DFT results

When BaAg2TiS4 [I222] is calculated with DFT-r2SCAN, the conventional cell volume (Z = 2) is 386.7 Å³.
When tetragonal LiHg$_{2}$AlSe$_{4}$ [I-4] is calculated with WC, the conventional cell volume is 413.9 Å³ and the number of formula units Z is 2.